DFT results

crystal & space group & method & remark & result \\
\hline
orthorhombic Pt$_{3}$Ca$_{2}$Ge$_{4}$ & Cmce, No. 64 & r²SCAN & - & volume of the unit cell 653.8 Å³; number of atoms in the cell 36 \\
orthorhombic InAu$_{6}$Pd & Fmmm, No. 69 & PET-OMAD-S (machine-learned potential) & - & volume of the unit cell (Z = 4) 542.5 Å³ \\
Pr3AlC & Pm-3m, No. 221 & GGA-PBE & - & volume of the unit cell (5 atoms) 123.9 Å³ \\
orthorhombic PdPtGe$_{2}$ & Pmc2$_{1}$, No. 26 & GGA-PBEsol & - & volume of the unit cell 127.8 Å³; number of atoms in the cell 8; volume per atom 15.98 Å³ \\
Mn3Co3Al2 & P-4m2 & PET-OMat-S (machine-learned potential) & - & volume of the unit cell 97.61 Å³; number of formula units Z 1; volume per atom 12.20 Å³ \\
cubic dicopper oxide (Cu$_{2}$O) & Pn-3m, No. 224 & PBE+D4 & - & volume of the unit cell 77.47 Å³; number of formula units Z 2 \\
Al4SSe5 & C2/m & GGA-PBEsol & - & volume of the unit cell 405.6 Å³; number of formula units Z 2 \\
TlInGeCl3I3 & R3m & rev-vdW-DF2 & - & volume of the unit cell (hexagonal axes, Z = 3) 873.5 Å³ \\
triclinic SnSi$_{4}$CGe$_{4}$ & P1, No. 1 & r²SCAN & - & volume of the unit cell (Z = 1) 197.0 Å³ \\
monoclinic Au$_{5}$Fe$_{3}$ & P2/m, No. 10 & r²SCAN & not the ground state & volume of the unit cell (8 atoms) 128.4 Å³ \\
rhombohedral La$_{2}$SiBr$_{2}$ & R-3m, No. 166 & r2SCAN+rVV10 & - & volume of the unit cell (hexagonal axes) 500.3 Å³; number of formula units Z 3 \\
Zr3PdNi3P4 & Pm & SOGGA & - & volume of the unit cell (Z = 1) 162.2 Å³; volume per atom 14.74 Å³ \\